Fe3GaO6 [R3] | GGA-PBE | unit cell volume (hexagonal axes): 304.9 Å³ | number of formula units Z: 3 | volume per atom: 10.16 Å³